Computed values

Within r²SCAN+U, triclinic K2Fe(SO4)2·2H2O (#2) is found to have a mean on-site interatomic force constant (IFC) for K of 41 N/m, a mean on-site interatomic force constant (IFC) for Fe of 167 N/m, a mean on-site interatomic force constant (IFC) for H of 273 N/m, a mean on-site interatomic force constant (IFC) for S of 1221 N/m and a mean on-site interatomic force constant (IFC) for O of 395 N/m.
Within r²SCAN, CaFe2O4-type BaDy2O4 is found to have a mean on-site interatomic force constant (IFC) for Ba of 121 N/m, a mean on-site interatomic force constant (IFC) for Dy of 230 N/m and a mean on-site interatomic force constant (IFC) for O of 136 N/m.
Within r²SCAN, AuSn (P21/m) is found to have a mean on-site interatomic force constant (IFC) for Au of 63 N/m and a mean on-site interatomic force constant (IFC) for Sn of 67 N/m.
Within r²SCAN+rVV10, monoclinic Cd3Se2S (#9) is found to have a mean on-site interatomic force constant (IFC) for Cd of 92 N/m, a mean on-site interatomic force constant (IFC) for Se of 121 N/m and a mean on-site interatomic force constant (IFC) for S of 124 N/m.